Fe1 Sc1 Si2 Zr1 (C2/m) by r2SCAN → E$_f$ -0.75 eV/atom